Ba2SrTi3O9 (Cm, monoclinic) | rigid-ion Morse (force field) (remark: doubtful) | cell volume: 377.3 Å³ | number of formula units Z: 2 | volume per atom: 12.58 Å³
Sr4Bi2O (I4/mmm, tetragonal) | PBE | cell volume (Z = 2): 451.6 Å³
W5Si3 (P4/nmm) | LDA | cell volume: 451.5 Å³ | number of atoms in the cell: 32
Mo2SeTe3 (P3m1) | PBE+D3(BJ) | cell volume: 137.9 Å³ | number of atoms in the cell: 6
Sc4AgZn (P4/mmm, tetragonal) | r2SCAN+rVV10 | cell volume (6 atoms): 126.9 Å³
ScInGaAl (Pmmm, orthorhombic) | AM05 | cell volume: 73.74 Å³ | number of atoms in the cell: 4
rock-salt AgCl | r2SCAN | cell volume: 170.2 Å³ | number of formula units Z: 4 | volume per atom: 21.27 Å³
Nb3O (R-3c) | r2SCAN | cell volume (hexagonal axes): 356.6 Å³ | number of atoms in the cell: 24
Ta2Ti5 (C2/m, monoclinic) | SevenNet-0 (machine-learned potential) | cell volume (14 atoms): 244.6 Å³
B2 ScZn (Pm-3m) | LDA | cell volume (2 atoms): 34.47 Å³
Y3In4Al2 (C2/m, monoclinic) | PET-OMat-S (machine-learned potential) | cell volume: 431.3 Å³ | number of atoms in the cell: 18 | volume per atom: 23.96 Å³
Ge3As4 (P-43m) | WC | cell volume (7 atoms): 159.5 Å³
LiOH·3H2O (Pm, monoclinic) | r2SCAN+D4 | cell volume: 78.00 Å³ | number of formula units Z: 1
NiPt (P-6m2) | PET-OMat-S (machine-learned potential) | cell volume: 27.06 Å³ | number of formula units Z: 1
CeCuSi (P63/mmc, hexagonal) | r2SCAN | cell volume (6 atoms): 122.9 Å³
Sr2AlNbO6 (I4/m, tetragonal) | revTPSS | cell volume: 241.1 Å³ | number of formula units Z: 2
Zr4MoAl3 (I4/mmm, tetragonal) | PBEsol (remark: doubtful: it relaxed to a cell whose proportions differ from the given one's by over 8%) | cell volume: 298.0 Å³ | number of formula units Z: 2
Cu2TeI2Br4 (P-1) | HSE06+D3(BJ) | cell volume (9 atoms): 261.3 Å³
Ag5In2Cl12 (C2/m, monoclinic) | r2SCAN+rVV10 | cell volume: 899.1 Å³ | number of formula units Z: 2
NaLi2AlF6 (I41/acd) | r2SCAN+rVV10 | cell volume: 1682 Å³ | number of atoms in the cell: 160
RbSb2(PO4)(SO4)2 (P-1) | r2SCAN | cell volume: 530.6 Å³ | number of formula units Z: 2 | volume per atom: 14.74 Å³
HfO2 (Pbcn) | HSE06 | cell volume: 147.4 Å³ | number of formula units Z: 4 | volume per atom: 12.28 Å³
Zn3MnVN4 (P31m, trigonal) | r2SCAN | cell volume: 322.9 Å³ | number of formula units Z: 3 | volume per atom: 11.96 Å³
MnMoPtNi (Pmmm, orthorhombic) | PBEsol (remark: doubtful) | cell volume: 51.59 Å³ | number of formula units Z: 1 | volume per atom: 12.90 Å³
KAg5Se (Cmcm, orthorhombic) | r2SCAN+rVV10 | cell volume (28 atoms): 566.4 Å³ | volume per atom: 20.23 Å³
InN | PBEsol, at 300 K with vibrations, on the crystal relaxed again in that | cell volume: 62.36 Å³ | number of atoms in the cell: 4
HfO (Fm-3m) | LDA | cell volume (Z = 4): 89.80 Å³
Sc2Ge (Pmma) | r2SCAN | cell volume (Z = 16): 1000 Å³ | volume per atom: 20.84 Å³
TaAuCuZn (F-43m) | HSE06 | cell volume (Z = 4): 246.9 Å³
BaSb2 (I41/amd, tetragonal) | SOGGA | cell volume (12 atoms): 373.0 Å³
rock-salt HfC | SCAN | cell volume (8 atoms): 98.15 Å³ | volume per atom: 12.27 Å³
KLi2ScSb2 (C2/m, monoclinic) | PBEsol | cell volume (12 atoms): 301.3 Å³ | volume per atom: 25.11 Å³